When Ca2BeAsP (space group Cmc21) is calculated with HSE06 with spin-orbit coupling, the overall share of the valence edge's spins on one axis in HSE06 is 99 % and the valley splitting of the valence edge in HSE06 is 0.000 meV.